[HSE12s] LiNa2Rh3S6 (space group R-3, #148) (remark: doubtful): conduction-band effective mass = 0.41 m_e
[HSE06 + spin-orbit coupling] Si0.6875Ge0.3125/Si0.8125Ge0.1875 on Si0.75Ge0.25(001): conduction band offset Ec(Si0.8125Ge0.1875) − Ec(Si0.6875Ge0.3125) = -0.108 eV, valence band offset Ev(Si0.6875Ge0.3125) − Ev(Si0.8125Ge0.1875) = 0.106 eV, calculated bandgap of Si0.6875Ge0.3125 = 1.009 eV, calculated bandgap of Si0.8125Ge0.1875 = 1.007 eV
[rVV10] ScTlTe3 (space group Cmc21), on the lattice of ScInTe3 (remark: without LO-TO splitting): highest-frequency Γ mode without LO–TO splitting = 216 1/cm
[r2SCAN shifted to the HSE06 gap] CaMnO8Pa2 (space group Cmmm, #65): RI (long-wavelength limit) = 2.23, high-frequency dielectric constant ε∞ = 4.99, optical constant n at 589 nm = 2.34, optical anisotropy Δn in the long-wavelength limit = 0.183, Δn(589 nm) = 0.220, Abbe number = 13
[r²SCAN] half-Heusler TiCoAs (space group F-43m), at 300 K: frequency ω at which the normalized cumulative κL reaches 50% = 135 1/cm, frequency ω at which the normalized cumulative κL reaches 90% = 229 1/cm
[r2SCAN+rVV10] Cd3MgTe4(1 0 2) surface (space group I-42m, #121), top layer Cd3MgTe4, then Cd3MgTe4, from the bulk band edges: surface electron affinity χ = 4.1 eV
[PBEsol] CdPb4S5(0 0 1) surface (space group I4/m, #87), 8.8 Å slab: calculated minimum direct energy gap = 1.230 eV
[r2SCAN+rVV10 with HSE06 band edges] film of Cu(100) [Fm-3m] on Nd2O2Te(103) [I4/mmm] (remark: this method failed a lab check: a barrier's change between two metals on one substrate; 4f levels left out): n-type Schottky barrier = 0.913 eV, p-type Schottky barrier = 1.26 eV
[r²SCAN] Ce4O4Se4Ti (space group C2/m, #12): worst-axis ρ0λ = 317 ×10⁻¹⁶ Ω m², current spin polarisation P = 100 %
[r²SCAN] dichromium nitride (Cr2N) (space group Pbcn, #60): formation energy = -0.2 eV per atom; vs measured: Cr2N (P-31m): formation enthalpy -114.22 kJ/mol (298 K)
[r²SCAN] scandium dioxide (ScO2) (space group C2/m, #12): mean on-site force constant Φii of Sc = 261 N/m, mean on-site force constant Φii of O = 229 N/m
[HSE06] AlB2LuO6 (space group R-3, #148): calculated band gap Eg = 7.8 eV
[r2SCAN+rVV10] ZnInGeAs3 (space group Cm), at 600 K: phonon thermal conductivity (κph) = 6.2 W m-1 K-1, monoisotopic lattice thermal conductivity = 6.2 W m-1 K-1, polycrystalline lattice thermal conductivity (100 nm grain size) = 3.4 W m-1 K-1, lattice thermal diffusivity (D_lat) = 3.7 mm²/s, isochoric volumetric heat capacity = 1.69 MJ/(m³ K), heat-capacity-weighted anharmonic linewidth (% of frequency) = 2.3
[r²SCAN] Be6Ge2O12Si (space group P-1, #2): magnetization M = 0.0 μB/atom
[r²SCAN] AlAuSc (space group Pnma, #62): G = 49.5 GPa, modulus of elasticity in tension = 130 GPa, negative ratio of transverse to axial strain = 0.31, density = 8.06 g cm⁻³, K = 113 GPa, universal anisotropy index (5G_V/GR + KV/KR − 6) = 0.32
[r²SCAN] Ag2OSr4 (space group I4/mmm, #139): visible light transmission (VLT) through a 10 nm film = 65 %, width of the hyperbolic region = 0.00 eV, average interband ε₂ between 800 and 2500 nm = 23
[r2SCAN+rVV10] Ta0.72Hf0.15Zr0.13O2.36 glass (remark: a learned potential made the glass): harmonic vibrational heat capacity per unit mass at 100 K = 0.130 J/(g K), harmonic vibrational heat capacity per unit mass at 150 K = 0.191 J/(g K), harmonic vibrational heat capacity per unit mass at 200 K = 0.238 J/(g K), harmonic vibrational heat capacity per unit mass at 250 K = 0.274 J/(g K), harmonic vibrational heat capacity per unit mass at 300 K = 0.301 J/(g K), harmonic vibrational heat capacity per unit mass at 400 K = 0.337 J/(g K)
[r²SCAN] AlGaO3 (space group R32, #155), Al 2p core electrons, reference: aluminium, in space group 225: binding energy relative to the valence band maximum = 71.90 eV, binding energy shift ΔEB = -0.80 eV, initial-state shift = -3.12 eV, final-state part of the XPS binding energy shift = 2.32 eV
[r²SCAN] CaCu8Ni4 (space group I4/mmm, #139): worst-axis ρ0λ = 12.5 ×10⁻¹⁶ Ω m²
[AK13] CaO3 (space group Aea2, #41), +1% equibiaxial strain in (001): average ε∞ = 2.728, static refractive index n(0) averaged over directions = 1.652
[rev-vdW-DF2] LiHSe (space group P-1), on the lattice of InHSe: average distance from each atom to its closest neighbor = 1.810 Å, average Li-site bond length (4 nearest neighbors) = 2.426 Å
[r²SCAN] NiSi2Zn2 (space group C2/m, #12): Ni 3d contribution to N(EF) in states per eV per Ni atom = 0.28, Zn 3d contribution to N(EF) in states per eV per Zn atom = 0.011, Si 3p contribution to N(EF) in states per eV per Si atom = 0.23
[PBEsol] Ac4Cd3In5 (space group P3m1, #156): average volume per atom = 29 Å³ per atom
[r²SCAN] Ba2SmMgN3 (space group P-1): average volume per atom = 21 Å³ per atom
[r²SCAN] MgO7Se2 (space group P-1, #2): average Bader volume of Mg = 4.7 Å³, average Bader volume of Se = 8.5 Å³, average Bader volume of O = 16.9 Å³
[r2SCAN+rVV10] Zn0.66In0.29Si0.05O1.195 glass (remark: a learned potential made the glass): density = 5.86 g cm⁻³
[MPB, on r2SCAN with the gap of G₀W₀@r2SCAN] orthorhombic distrontium silicide, gap: G0W0 (remark: the shortest wavelength that was tried): short-wavelength limit of anomalous group-velocity dispersion in a waveguide = 1474 nm
[r2SCAN+U] Zn0.25Co0.75TiO3 (space group R-3, #148), random solid solution: average first-neighbour Co–O interatomic distance = 2.12 Å, average first-neighbour Zn–O interatomic distance = 2.13 Å
[r2SCAN+rVV10] beta-thallium tellurite: conduction-band effective mass = 1.10 m_e
[r2SCAN+U shifted to the HSE06 gap] HgNiF2 (space group Fdd2): calculated E_onset − Eg = 0.27 eV, absorption threshold for vertical transitions at α = 10 μm⁻¹ = 2.81 eV, direct contribution to the absorption coefficient at 589 nm = 2.7 per μm, maximum theoretical PV efficiency for a 0.5-micrometer-thick absorber (direct absorption only) = 22.2 %
[r²SCAN] BPt2Rh4Sc2 (space group I4/mmm, #139): Im ε_inter at ħω = 0.5 eV = 57, Im ε_inter at ħω = 0.75 eV = 43, Im ε_inter at ħω = 1 eV = 26, Im ε_inter at ħω = 1.25 eV = 17, Im ε_inter at ħω = 1.5 eV = 17, Im ε_inter at ħω = 2 eV = 28
[r²SCAN] Cu3F12K2Sr (space group R-3m, #166): electric field gradient Vzz at K = -0.55 ×10²¹ V/m², potassium electric field gradient (EFG) asymmetry parameter = 0.41, absolute value of the nuclear quadrupole coupling constant of potassium = 0.798 MHz, highest pure quadrupole resonance frequency of potassium = 0.410 MHz, electric field gradient Vzz at Sr = 8.58 ×10²¹ V/m², strontium electric field gradient (EFG) asymmetry parameter = 0.15